DFT results

Task: estimate the r2SCAN+U result for CaFeP2O7 [P21/c].
Answer: Fe 3d electron count per atom (filled states) 6.1, occupied Fe 3d band center relative to the valence band maximum -3.33 eV, P 3p electron count per atom (filled states) 0.9, occupied P 3p band center relative to the valence band maximum -6.75 eV, O 2p electron count per atom (filled states) 4.9 and occupied O 2p band center relative to the valence band maximum -4.62 eV

Q: What does r²SCAN give for monoclinic La2NiZn [P21/m, #11]?
A: The Zn 3d electron count per atom (filled states) is 9.9 and the mean energy of the filled zinc 3d states measured from the Fermi level is -7.33 eV.

Task: estimate the r2SCAN+rVV10 result for monoclinic C13H18O3 [P21, #4].
Answer: C 2p electron count per atom (filled states) 2.8, occupied C 2p band center relative to the valence band maximum -4.37 eV, H 1s electron count per atom (filled states) 0.7, occupied H 1s band center relative to the valence band maximum -4.97 eV, O 2p electron count per atom (filled states) 4.5 and occupied O 2p band center relative to the valence band maximum -3.39 eV

Task: estimate the r2SCAN+rVV10 result for monoclinic Th(C2O4)2·4H2O [C2/c, #15].
Answer: C 2p electron count per atom (filled states) 1.9, occupied C 2p band center relative to the valence band maximum -6.27 eV, O 2p electron count per atom (filled states) 4.7 and occupied O 2p band center relative to the valence band maximum -3.22 eV

Task: estimate the r²SCAN result for tetragonal Y2IrIn [P4/mmm, #123].
Answer: In 5p electron count per atom (filled states) 2.3 and mean energy of the filled indium 5p states measured from the Fermi level -2.16 eV

Q: What does r²SCAN give for monoclinic AgRu(PO4)2 [C2/m, #12]?
A: The O 2p electron count per atom (filled states) is 5.0 and the mean energy of the filled oxygen 2p states measured from the Fermi level is -4.32 eV.

Task: estimate the r²SCAN result for tetragonal CeEuOS2 [P4/nmm, #129].
Answer: Ce 5d electron count per atom (filled states) 1.4, mean energy of the filled cerium 5d states measured from the Fermi level -4.13 eV, Ce 4f electron count per atom (filled states) 1.0, mean energy of the filled cerium 4f states measured from the Fermi level -1.43 eV, Eu 5d electron count per atom (filled states) 1.3 and mean energy of the filled europium 5d states measured from the Fermi level -2.94 eV

Task: estimate the r2SCAN+rVV10 result for BaAl2Te4 [I4/m].
Answer: Ba 5p electron count per atom (filled states) 6.0, occupied Ba 5p band center relative to the valence band maximum -13.50 eV, Al 3p electron count per atom (filled states) 1.9, Te 5s electron count per atom (filled states) 1.7, occupied Te 5s band center relative to the valence band maximum -10.25 eV and Te 5p electron count per atom (filled states) 4.6